First-principles data

Sr3Pd6Ga2 (Im-3m); r²SCAN; reflectance (λ = 450 nm): 43 %; reflectance (λ = 550 nm): 47 %; reflectance (λ = 633 nm): 57 %; reflectance (λ = 650 nm): 57 %
Np3P4 (I-43d); r²SCAN; cohesive energy of the solid: 5.04 eV/atom; crystallographic density Dx: 9.68 g/cc; formation energy with SOC: -1.245 eV/atom
CeYPaO6 (Imm2); r2SCAN, at 300 K with vibrations; V(300 K) from r2SCAN with phonon contributions: 13.21 Å3/atom
LuScTa2O8 (C2); PBEsol; lowest zone-centre optic mode frequency (negative when imaginary): 107.2 cm⁻¹; average high-frequency dielectric constant: 5.108; long-wavelength index of refraction (isotropic average): 2.260